First-principles data

Compound  Symmetry  Functional  Result
Sc5Ge2Se2  #64  r2SCAN meta-GGA  maximum ρλ over the transport axes 33.9 ×10⁻¹⁶ Ω m²; degree of spin polarization of the current 12 %
BaGa2Al2  #139  r2SCAN meta-GGA  maximum ρλ over the transport axes 30.3 ×10⁻¹⁶ Ω m²